Simulation summary

Li5AgSe3 [No. 15]; r2SCAN meta-GGA; cell volume per atom 18.6 Å³ per atom
Rb2KCu3AsP [No. 160]; HSE06 hybrid DFT; cell volume per atom 26.8 Å³ per atom